Calculated properties

Nb₃WO₈ (#221), uniaxial strain ∥ [111]: +1.6% / r²SCAN / V/N: 10.2 Å^3/atom
ordered Sr₀.₅Ca₀.₅SnO₃ (#26) / r²SCAN / Sr RMS displacement per axis at 0 K: 0.039 Å / Ca RMS displacement per axis at 0 K: 0.050 Å / Sn RMS displacement per axis at 0 K: 0.029 Å / O RMS displacement per axis at 0 K: 0.057 Å
CsInSn₂F₈ (#2) / r²SCAN / n-type DOS effective mass: 1.1 m₀ / conduction-band effective DOS at 300 K: 2.8e+19 cm⁻³ / CB1–CB2 separation: 0.97 eV / hole mass: 3.1 m₀ / m*_DOS,h: 6.1 m₀ / effective density of states at the valence band edge at 300 K: 3.8e+20 cm⁻³
Hf₃Ir₂Si₃ (#63) / r²SCAN / interband ε_2 averaged over 800–2500 nm: 21
Bi3AuO6 (P2/m) / r²SCAN / shear modulus μ: 31 GPa / Young's modulus: 83 GPa
orthorhombic praseodymium gallate / r²SCAN / α_e: 1.68 / polaron binding energy E_pol (electron): 119 meV / conduction-band polaron mass: 0.64 m₀ / hole Fröhlich coupling constant: 4.40 / E_b (hole polaron): 326 meV / average LO phonon energy: 69 meV
TiWS₂Te₂ (#187), ε = +2% along [11-20], all other strain components zero / rVV10 / lowest zone-center optical phonon frequency (negative if imaginary): 27.24 cm-1
YHgTe2 (P-1) / r2SCAN+rVV10 / smallest mercury–mercury separation d_min: 2.62 Å / minimum mercury–tellurium bond distance d_min: 2.71 Å / minimum yttrium–tellurium bond distance d_min: 3.05 Å
SmSnO (P4/nmm) / HSE12s / V/N: 21.4 Å^3/atom
CoIrGaAl (#216) / r²SCAN / L* (CIELAB colour): 77 / redness (a*): 2 / colour coordinate b*: 6 / C* (CIELAB color): 6
Na₃Y₄AgSe₆S₂ (#166) / evGW0 / calculated E_gap: 3.46 eV
K₃Gd(PO₄)₂ (#11) / r²SCAN / effective density of states at the valence band edge at 300 K: 1.3e+21 cm⁻³ / separation of the two highest valence bands in the VBM spin channel: 0.00 eV / separation of the valence-band edges of the two spin channels: 0.02 eV
Zr2Nb2C3As (P63/mmc) / GGA-PBEsol / V/N: 13.3 Å^3/atom
Y3Zn2CdIn6 (C2/m) / HSE / V/N: 23.1 Å^3/atom
Sc₂Cu₅Zn₁₂ (#166) / r²SCAN / imaginary dielectric function ε_2 (interband only) at 3 eV: 15 / imaginary dielectric function ε_2 (interband only) at 5 eV: 5.7
Sc₄AuC₂Bi (#187) / r²SCAN / avg. Bader charge (Sc): 1.66 e / avg. Bader charge (Au): -1.24 e / avg. Bader charge (C): -2.25 e / avg. Bader charge (Bi): -0.91 e
rock-salt scandium monoselenide (#225) / r²SCAN / maximum phonon energy: 30 meV
LaSc₄Te₆ (#63) / r2SCAN+rVV10 / ΔH_f: -1.49 eV per atom
Sc₃Sb₂Se (#12), (131) surface plane / r2SCAN+rVV10 / surface energy γ: 0.67 J/m2
YMg2Pd2 (I4/mmm) / r²SCAN / real part of the dielectric function at 633 nm: -12 / imaginary permittivity ε″ at 633 nm: 8.3
PrAl₃Br₁₂ (#152) / HSE (remark: 4f levels left out) / calculated E_gap: 4.61 eV
Na₃Al(BO₃)₂ (#164) / r²SCAN / hole effective mass in the ab plane: 1.1 m₀
BaBi₂F₁₂ (#1) / r2SCAN+rVV10 / V/N: 15.4 Å^3/atom
Fd-3m Ge(111) on I4/mcm AgAuF4(112) / r2SCAN+rVV10 with HSE06 band edges / E_v(Ge) - E_v(AgAuF₄): 1.80 eV / E_c(Ge) - E_c(AgAuF₄): 0.17 eV